Simulation summary

- RhSn2Y2 (space group C2/m): r²SCAN number of electrons in occupied 4d states per Y atom 2.0, normalized first moment of the occupied Y 4d projected density of states about E_F -2.15 eV, number of electrons in occupied 4d states per Rh atom 8.4, normalized first moment of the occupied Rh 4d projected density of states about E_F -2.40 eV, number of electrons in occupied 5s states per Sn atom 1.3, normalized first moment of the occupied Sn 5s projected density of states about E_F -7.83 eV
- Hf3O8Ti (space group P-1): r²SCAN highest phonon frequency ω_max 816 1/cm, frequency of the highest longitudinal optical (LO) mode at the Γ point 815 1/cm, arithmetic mean of the phonon frequencies 376 1/cm, Θ_D from the first moment of the phonon DOS 720 K, maximum phonon gap 0 1/cm, zero-point energy (ZPE) 69.8 meV/atom